First-principles data

Rh<sub>3</sub>CuAl<sub>2</sub> (#123) | r2SCAN | cell volume (Z = 1) 78.19 Å³ | volume per atom 13.03 Å³